Simulation summary

yttrium zirconium oxide Y2Zr3O9 [#1] by DFT (r2SCAN) -> calculated bandgap 4.4 eV
cadmium diarsenide [#98] by hybrid DFT (HSE06) -> calculated bandgap 0.9 eV [experiment: band gap 1.0 eV (approximate value, crystalline)]